Q: What does r2SCAN+rVV10 give for C13H15FO2 (P-1)?
A: The convex hull distance ΔE_hull is 184 meV/atom, the atomization energy per atom is 4.82 eV/atom and the volumetric mass density is 1.42 g/cm^3.

Task: estimate the r2SCAN+U+rVV10 result for K2CdMnBr6 (P21/c).
Answer: convex hull distance ΔE_hull 25 meV/atom and volumetric mass density 4.11 g/cm^3

Task: estimate the r2SCAN+U result for SrCrReO6 (P312).
Answer: convex hull distance ΔE_hull 43 meV/atom, volumetric mass density 5.77 g/cm^3 and formation energy per atom including spin-orbit coupling -2.395 eV/atom

Task: estimate the r2SCAN+U result for CuSc2NpO8 (C2/m).
Answer: convex hull distance ΔE_hull 119 meV/atom, volumetric mass density 5.86 g/cm^3 and formation energy per atom including spin-orbit coupling -2.749 eV/atom

Q: What does r2SCAN meta-GGA give for Ga(IO3)3 (gallium iodate) (P6_3)?
A: The convex hull distance ΔE_hull is 0.0 meV/atom, the atomization energy per atom is 3.10 eV/atom, the volumetric mass density is 5.15 g/cm^3 and the formation energy per atom including spin-orbit coupling is -0.608 eV/atom.

Task: estimate the r2SCAN meta-GGA result for Sr2CaTi3O9 (Pm).
Answer: convex hull distance ΔE_hull 11 meV/atom, atomization energy per atom 6.46 eV/atom and volumetric mass density 4.75 g/cm^3

Q: What does r2SCAN+rVV10 give for C16H12F3N3O3S (P-1)?
A: The convex hull distance ΔE_hull is 282 meV/atom, the atomization energy per atom is 5.08 eV/atom and the volumetric mass density is 1.70 g/cm^3.

Task: estimate the r2SCAN+rVV10 result for BaP (C2/m).
Answer: convex hull distance ΔE_hull 32 meV/atom, atomization energy per atom 4.10 eV/atom and volumetric mass density 4.58 g/cm^3

Q: What does r2SCAN+rVV10 give for BaCa2PbI8 (P2/m)?
A: The convex hull distance ΔE_hull is 65 meV/atom, the atomization energy per atom is 3.35 eV/atom, the volumetric mass density is 4.51 g/cm^3 and the formation energy per atom including spin-orbit coupling is -1.531 eV/atom.

Task: estimate the r2SCAN+rVV10 result for Tl3Ca2UTe6 (C2/m).
Answer: convex hull distance ΔE_hull 8 meV/atom, atomization energy per atom 3.74 eV/atom, volumetric mass density 6.79 g/cm^3 and formation energy per atom including spin-orbit coupling -1.009 eV/atom

Task: estimate the r2SCAN+rVV10 result for RbTlCu2Br4 (I222).
Answer: convex hull distance ΔE_hull 50 meV/atom, atomization energy per atom 3.04 eV/atom, volumetric mass density 5.07 g/cm^3 and formation energy per atom including spin-orbit coupling -0.843 eV/atom

Q: What does r2SCAN+rVV10 give for BaSr3S4 (P4/mmm)?
A: The convex hull distance ΔE_hull is 23 meV/atom, the atomization energy per atom is 5.00 eV/atom and the volumetric mass density is 3.82 g/cm^3.

Q: What does r2SCAN meta-GGA give for Ba(PF6)F (P-1)?
A: The convex hull distance ΔE_hull is 0.0 meV/atom, the atomization energy per atom is 4.63 eV/atom and the volumetric mass density is 4.14 g/cm^3.

Task: estimate the r2SCAN meta-GGA result for LaCuOS (lanthanum copper oxysulfide) (P4/nmm).
Answer: convex hull distance ΔE_hull 0.0 meV/atom, atomization energy per atom 5.67 eV/atom and volumetric mass density 6.15 g/cm^3
Experiment gives it a density of 6.14 g/cm³ (measured density).

Task: estimate the r2SCAN+U result for NiF2 (nickel(II) fluoride) (Pbcn).
Answer: convex hull distance ΔE_hull 10 meV/atom and volumetric mass density 4.89 g/cm^3
Measurements on NiF2 (P42/mnm) find a density of 4.72 g/cm³ (pycnometry in benzene).

Q: What does r2SCAN meta-GGA give for Ga2GeV12S24 (Imm2)?
A: The convex hull distance ΔE_hull is 2 meV/atom, the atomization energy per atom is 4.60 eV/atom and the volumetric mass density is 3.83 g/cm^3.

Q: What does r2SCAN meta-GGA give for LiYP4O12 (lithium yttrium polyphosphate) (C2/c)?
A: The convex hull distance ΔE_hull is 0.0 meV/atom, the atomization energy per atom is 5.63 eV/atom and the volumetric mass density is 3.09 g/cm^3.
In experiments on it, the density is 3.106 g/cm³ (single crystal, 298 K, single-crystal X-ray diffraction).

Task: estimate the r2SCAN+U+rVV10 result for Tl4Mn3Cl10 (I4/mmm).
Answer: convex hull distance ΔE_hull 16 meV/atom, volumetric mass density 5.03 g/cm^3 and formation energy per atom including spin-orbit coupling -1.381 eV/atom

Q: What does r2SCAN+U give for CsRbCuF4 (Cmcm)?
A: The convex hull distance ΔE_hull is 24 meV/atom and the volumetric mass density is 4.72 g/cm^3.

Task: estimate the r2SCAN+U result for Ni2FePaO6 (R3).
Answer: convex hull distance ΔE_hull 85 meV/atom, volumetric mass density 7.33 g/cm^3 and formation energy per atom including spin-orbit coupling -2.239 eV/atom

Task: estimate the r2SCAN+rVV10 result for CsPb2InBr8 (P-1).
Answer: convex hull distance ΔE_hull 27 meV/atom, atomization energy per atom 3.00 eV/atom, volumetric mass density 5.23 g/cm^3 and formation energy per atom including spin-orbit coupling -1.163 eV/atom

Task: estimate the r2SCAN+rVV10 result for BaSrZnTe3 (Pnma).
Answer: convex hull distance ΔE_hull 41 meV/atom, atomization energy per atom 3.75 eV/atom, volumetric mass density 5.46 g/cm^3 and formation energy per atom including spin-orbit coupling -1.514 eV/atom

Q: What does r2SCAN+rVV10 give for CuScCl4 (C2/c)?
A: The convex hull distance ΔE_hull is 58 meV/atom, the atomization energy per atom is 4.09 eV/atom and the volumetric mass density is 2.99 g/cm^3.

Q: What does r2SCAN+rVV10 give for K2NpPuSe4 (P2/m)?
A: The convex hull distance ΔE_hull is 0.0 meV/atom, the atomization energy per atom is 4.49 eV/atom, the volumetric mass density is 6.03 g/cm^3 and the formation energy per atom including spin-orbit coupling is -1.792 eV/atom.

Q: What does r2SCAN+rVV10 give for LiAgThSe3 (Cmcm)?
A: The convex hull distance ΔE_hull is 88 meV/atom, the atomization energy per atom is 4.52 eV/atom, the volumetric mass density is 6.44 g/cm^3 and the formation energy per atom including spin-orbit coupling is -1.316 eV/atom.

Task: estimate the r2SCAN+U result for YUO4 (R-3m).
Answer: convex hull distance ΔE_hull 0.0 meV/atom and volumetric mass density 8.42 g/cm^3

Task: estimate the r2SCAN meta-GGA result for Cs3PuO4(OH)2·3H2O (C2/c).
Answer: convex hull distance ΔE_hull 0.0 meV/atom, atomization energy per atom 3.97 eV/atom, volumetric mass density 4.58 g/cm^3 and formation energy per atom including spin-orbit coupling -1.629 eV/atom

Q: What does r2SCAN+rVV10 give for C15H12Cl2O2 (P-1)?
A: The convex hull distance ΔE_hull is 187 meV/atom, the atomization energy per atom is 5.09 eV/atom and the volumetric mass density is 1.55 g/cm^3.

Q: What does r2SCAN meta-GGA give for YTiSbO6 (P-31c)?
A: The convex hull distance ΔE_hull is 20 meV/atom, the atomization energy per atom is 6.00 eV/atom, the volumetric mass density is 5.23 g/cm^3 and the formation energy per atom including spin-orbit coupling is -2.837 eV/atom.

Task: estimate the r2SCAN meta-GGA result for La2C (Fd-3m).
Answer: convex hull distance ΔE_hull 49 meV/atom, atomization energy per atom 5.33 eV/atom and volumetric mass density 5.81 g/cm^3

Q: What does r2SCAN+rVV10 give for C5H9Br3O2 (P2_1/m)?
A: The convex hull distance ΔE_hull is 257 meV/atom, the atomization energy per atom is 3.91 eV/atom and the volumetric mass density is 2.59 g/cm^3.

Task: estimate the r2SCAN meta-GGA result for IrSi3P3 (P2_1).
Answer: convex hull distance ΔE_hull 31 meV/atom, atomization energy per atom 4.97 eV/atom, volumetric mass density 5.26 g/cm^3 and formation energy per atom including spin-orbit coupling -0.497 eV/atom